ZnAu$_2$Al (P4/mmm, no. 123)
functional: DFT (LDA)
conventional cell volume (4 atoms): 60.90 Å³

ScBN$_2$ (P$\bar{6}$m2, no. 187)
functional: rev-vdW-DF2
conventional cell volume: 56.78 Å³
number of atoms in the cell: 4
volume per atom: 14.19 Å³